{"compound": "Sn2SiGe3", "space_group": "No. 8", "method": "PET-OMat-S (machine-learned potential)", "unit cell volume [Å³]": 325.3, "number of formula units Z": 2}
{"compound": "calcium fluorotitanate", "space_group": "No. 225", "method": "r2SCAN", "unit cell volume [Å³]": 559.7, "number of atoms in the cell": 32}
{"compound": "Ni3Sb", "space_group": "No. 139", "method": "OFR2", "unit cell volume (8 atoms) [Å³]": 99.65, "volume per atom [Å³]": 12.46}
{"compound": "NbRuFeIn", "space_group": "No. 216", "method": "vdW-DF3-opt2", "unit cell volume [Å³]": 240.6, "number of atoms in the cell": 16, "volume per atom [Å³]": 15.04}
{"compound": "NbSn2PtTe8", "space_group": "No. 10", "method": "rev-vdW-DF2", "unit cell volume (12 atoms) [Å³]": 352.7, "volume per atom [Å³]": 29.39}
{"compound": "In2AlAs3", "space_group": "No. 156", "method": "PBEsol", "unit cell volume (6 atoms) [Å³]": 158.0}
{"compound": "CrMn2I6", "space_group": "No. 12", "method": "rev-vdW-DF2", "unit cell volume [Å³]": 588.5, "number of formula units Z": 2, "volume per atom [Å³]": 32.69}
{"compound": "Li2V4O11", "space_group": "C2/m", "method": "r²SCAN+rVV10", "unit cell volume (34 atoms) [Å³]": 374.7}
{"compound": "PtSn2Se2", "space_group": "No. 29", "method": "r²SCAN+rVV10", "unit cell volume [Å³]": 499.2, "number of atoms in the cell": 20, "volume per atom [Å³]": 24.96}
{"compound": "HfGe", "space_group": "No. 63", "method": "r2SCAN", "unit cell volume (Z = 4) [Å³]": 144.9}
{"compound": "V2Ni7", "space_group": "No. 12", "method": "SevenNet-l3i5 (machine-learned potential)", "unit cell volume [Å³]": 201.3, "number of formula units Z": 2}
{"compound": "Hf2Cu2Ga", "space_group": "No. 127", "method": "r2SCAN", "unit cell volume (10 atoms) [Å³]": 163.9, "volume per atom [Å³]": 16.39}